HSE06 run on rubidium mercury palladium fluoride (RbHgPd2F8) (P-1) finished: maximum absolute local magnetic moment on Pd (atomic-sphere integration) = 0.30 μ_B
HSE06 run on InVO(PO4) (P-1) finished: maximum absolute local magnetic moment on V (atomic-sphere integration) = 1.53 μ_B
HSE06 run on cerium yttrium chloride (CeYCl5) (P21/m) finished: maximum absolute local magnetic moment on Ce (atomic-sphere integration) = 1.16 μ_B, maximum absolute local magnetic moment on Y (atomic-sphere integration) = 0.16 μ_B
HSE06 run on Rb2NiSnF6 (Fm-3m) finished: maximum absolute local magnetic moment on Ni (atomic-sphere integration) = 1.75 μ_B
HSE06 run on MgCo6As2P2 (Amm2) finished: maximum absolute local magnetic moment on Co (atomic-sphere integration) = 1.44 μ_B
HSE06 run on Cu2OI (I-42d) finished: maximum absolute local magnetic moment on Cu (atomic-sphere integration) = 0.37 μ_B, maximum absolute local magnetic moment on O (atomic-sphere integration) = 0.18 μ_B, maximum absolute local magnetic moment on I (atomic-sphere integration) = 0.12 μ_B
HSE06 run on sodium silver chloride (Na4Ag3Cl8) (C2/m) finished: maximum absolute local magnetic moment on Ag (atomic-sphere integration) = 0.16 μ_B
HSE06 run on NaPa2WO8 (Cmmm) finished: maximum absolute local magnetic moment on W (atomic-sphere integration) = 0.40 μ_B